Simulation summary

a-SiO2/Ge gate stack
functional: dielectric-dependent PBE0
remark: a learned potential made the glass; this method failed its lab check
computed electronic band gap of the insulating layer: 9.830 eV

a-Mg0.6Nb0.4O1.16N0.29/GaN gate stack
functional: dielectric-dependent PBE0
remark: a learned potential made the glass
computed electronic band gap of the insulating layer: 4.53 eV

a-HfMgO3/Ge7Sn gate stack
functional: dielectric-dependent PBE0
remark: a learned potential made the glass; this method failed its lab check
computed electronic band gap of the insulating layer: 6.166 eV

a-Ga0.7Si0.3O1.65/GaN gate stack
functional: dielectric-dependent PBE0
remark: a learned potential made the glass
computed electronic band gap of the insulating layer: 6.032 eV